Formula; Symmetry; Theory; Result
CdNa₄OF₄; P4/mmm; r²SCAN; "unit cell volume 245.2 Å³; number of formula units Z 2"
molybdenum monophosphide; P6₃/mmc; GGA-PBE; "volume of the unit cell 58.19 Å³; number of atoms in the cell 4"
AlInCo₂Ir₂Hf₂; P4̄m2; GGA-PBEsol; "cell volume 121.2 Å³; number of formula units Z 1"
Be₅Cd₂S₇; R3m; r²SCAN; unit-cell volume (hexagonal axes, 42 atoms) 724.3 Å³